When In$_{3}$GaSb$_{4}$ (R$\bar{3}$m) is calculated with r²SCAN, the conventional cell volume (hexagonal axes) is 649.6 Å³, the number of formula units Z is 3 and the volume per atom is 27.07 Å³.